Crystal  Symmetry  Functional  Vibrational entropy at 50 K [J/(mol K)]  Vibrational entropy at 100 K [J/(mol K)]  Vibrational entropy at 200 K [J/(mol K)]  Vibrational entropy at 298 K [J/(mol K)]  Vibrational entropy at 600 K [J/(mol K)]  Vibrational entropy at 1000 K [J/(mol K)]  expt.
Tl2Hg2PdCl8  C2/m  r2SCAN+rVV10  140  281  467  588  807  972  -
shcherbinaite (V2O5)  -  r2SCAN+rVV10  7.7  30.1  80.5  124.6  223.3  306.6  standard entropy = 131 J/(mol K) (orthorhombic, 298 K)
Zr9S2  #141  r²SCAN  31  117  262  362  547  686  -
LaLuO3  #62  r²SCAN  12.0  38.5  88.5  127.5  206.5  268.5  -